Calculated properties

Within r2SCAN+U+rVV10, lizardite-type Co₃Si₂O₅(OH)₄ (P31m, No. 157) is found to have an energy separation to the next valence band of the same spin of 0.00 eV.
Within r2SCAN+U+rVV10, Ag1 Cl6 Mn1 Y1 (P3̄1c, No. 163) is found to have an energy separation to the next valence band of the same spin of 0.00 eV.
Within r²SCAN, Nb1 O8 P2 Pb1 (C2/m, No. 12) is found to have an energy separation to the next valence band of the same spin of 2.88 eV.
K2SrPuO4 (P2/m) was studied in r²SCAN, where its energy separation to the next valence band of the same spin equals 0.13 eV.
Ag2FeBr4 (I-42m) was studied in r2SCAN+U+rVV10, where its energy separation to the next valence band of the same spin equals 0.39 eV.
Cr1 O8 Pa2 Sr1 (Cmmm, No. 65) was studied in r²SCAN, where its energy separation to the next valence band of the same spin equals 0.02 eV.
Within r²SCAN, Co1 In1 Se3 Zr1 (Cmcm, No. 63) is found to have an energy separation to the next valence band of the same spin of 0.24 eV.
Within r2SCAN+U+rVV10, CuCo2Cl6 (C2/c) is found to have an energy separation to the next valence band of the same spin of 0.01 eV.
pyrochlore Gd₂Sn₂O₇ was studied in r²SCAN, where its energy separation to the next valence band of the same spin equals 0.00 eV.
Cs2 Pa1 Sc2 Te6 (C2/m, No. 12) was studied in r2SCAN+rVV10, where its energy separation to the next valence band of the same spin equals 0.89 eV and its energy spacing ΔE between the α- and β-spin valence-band tops equals 0.77 eV.
Ag1 F8 La2 (C2/m, No. 12) was studied in r²SCAN, where its energy separation to the next valence band of the same spin equals 0.87 eV.
Ni1 O6 Pa2 (Pnnm, No. 58) was studied in r2SCAN+U, where its energy separation to the next valence band of the same spin equals 0.00 eV.
Within r²SCAN, Cu1 Nb2 O9 Sr3 (C2/m, No. 12) is found to have an energy separation to the next valence band of the same spin of 0.33 eV.
Br3 In1 Mn1 (Pnma, No. 62) was studied in r2SCAN+U+rVV10, where its energy separation to the next valence band of the same spin equals 0.00 eV.